Calculated properties

Crystal; Space group; Functional; Result; experiment
SrNiF4; P21/c, monoclinic; r2SCAN+U; "E_above_hull 20 meV/atom; density ρ 4.53 g/cc"; -
Sr2YCu2AlO7; Ima2, orthorhombic; r2SCAN+U; "E_above_hull 6 meV/atom; density ρ 5.30 g/cc"; -
Ba2MnO4; Pna21, orthorhombic; r2SCAN+U; "E_above_hull 87 meV/atom; density ρ 5.55 g/cc"; -
TlPF6; R-3m; DFT-r2SCAN; "E_above_hull 0.0 meV/atom; E_coh 4.05 eV atom⁻¹; density ρ 4.85 g/cc; formation energy per atom including spin-orbit coupling -2.679 eV atom⁻¹"; TlPF6 (phase not stated): density = 4.6 g/cm³ (298 K)
C15H19NO2; P-1, triclinic; r2SCAN+rVV10; "E_above_hull 165 meV/atom; E_coh 4.76 eV atom⁻¹; density ρ 1.41 g/cc"; -
Mg3MoN4; Pmn21; DFT-r2SCAN; "E_above_hull 0.0 meV/atom; E_coh 4.74 eV atom⁻¹; density ρ 3.65 g/cc"; -
Ba4Cr2TaS9; P321, trigonal; DFT-r2SCAN; "E_above_hull 0.0 meV/atom; E_coh 4.92 eV atom⁻¹; density ρ 4.82 g/cc; formation energy per atom including spin-orbit coupling -1.815 eV atom⁻¹"; -
IrICl2; P-1; r2SCAN+rVV10; "E_above_hull 12 meV/atom; E_coh 3.49 eV atom⁻¹; density ρ 6.23 g/cc; formation energy per atom including spin-orbit coupling -0.564 eV atom⁻¹"; -
AgScMo2O8; P-3m1, trigonal; DFT-r2SCAN; "E_above_hull 24 meV/atom; E_coh 5.66 eV atom⁻¹; density ρ 4.20 g/cc"; -
Ce2HS2F; P-6m2, hexagonal; DFT-r2SCAN; "E_above_hull 32 meV/atom; E_coh 5.38 eV atom⁻¹; density ρ 5.51 g/cc"; -
Tl2BaCaI6; R3, rhombohedral; r2SCAN+rVV10; "E_above_hull 73 meV/atom; E_coh 3.19 eV atom⁻¹; density ρ 4.81 g/cc; formation energy per atom including spin-orbit coupling -1.359 eV atom⁻¹"; -
Ag7IrF12; P-1, triclinic; DFT-r2SCAN; "E_above_hull 26 meV/atom; E_coh 3.20 eV atom⁻¹; density ρ 6.97 g/cc; formation energy per atom including spin-orbit coupling -1.322 eV atom⁻¹"; -
PbAs2O6; P-31m; DFT-r2SCAN; "E_above_hull 0.0 meV/atom; E_coh 4.24 eV atom⁻¹; density ρ 6.57 g/cc; formation energy per atom including spin-orbit coupling -1.351 eV atom⁻¹"; density = 6.42 g/cm³ (288 K)
Hg(AsF6)Cl; C2, monoclinic; DFT-r2SCAN; "E_above_hull 0.0 meV/atom; E_coh 3.04 eV atom⁻¹; density ρ 4.86 g/cc; formation energy per atom including spin-orbit coupling -1.932 eV atom⁻¹"; -
NaCuPd2F8; P-1; DFT-r2SCAN; "E_above_hull 54 meV/atom; E_coh 3.46 eV atom⁻¹; density ρ 4.82 g/cc"; -
TlMgGaO4; R3m, rhombohedral; DFT-r2SCAN; "E_above_hull 43 meV/atom; E_coh 4.43 eV atom⁻¹; density ρ 7.05 g/cc; formation energy per atom including spin-orbit coupling -1.844 eV atom⁻¹"; -
NaAgF6; R-3, rhombohedral; DFT-r2SCAN; "E_above_hull 0.0 meV/atom; E_coh 2.59 eV atom⁻¹; density ρ 3.67 g/cc"; -
PbBAsO5; P31, trigonal; DFT-r2SCAN; "E_above_hull 3 meV/atom; E_coh 5.05 eV atom⁻¹; density ρ 6.04 g/cc; formation energy per atom including spin-orbit coupling -1.741 eV atom⁻¹"; PbBAsO5 (phase not stated): density = 6.098 g/cm³ (single crystal, X-ray density)
veszelyite (Cu2Zn(PO4)(OH)3·2H2O); -; r2SCAN+U; "E_above_hull 0.0 meV/atom; density ρ 3.43 g/cc"; -
Mn5(TeO3)4Cl2; P21/c, monoclinic; r2SCAN+U+rVV10; "E_above_hull 0.0 meV/atom; density ρ 4.88 g/cc; formation energy per atom including spin-orbit coupling -1.588 eV atom⁻¹"; -
Zn2InRuO6; C2/c, monoclinic; DFT-r2SCAN; "E_above_hull 24 meV/atom; E_coh 4.34 eV atom⁻¹; density ρ 6.18 g/cc"; -
Mg2WMoN4; P-6m2, hexagonal; DFT-r2SCAN; "E_above_hull 0.0 meV/atom; E_coh 5.59 eV atom⁻¹; density ρ 8.26 g/cc; formation energy per atom including spin-orbit coupling -1.061 eV atom⁻¹"; -